Formula & Space group & Theory & Stacking period per layer in the parent crystal [Å] & min. interlayer contact length [Å] \\
\hline
orthorhombic Sr6PdPt intermetallic & Amm2 & r2SCAN+rVV10 & 7.01 & 4.32 \\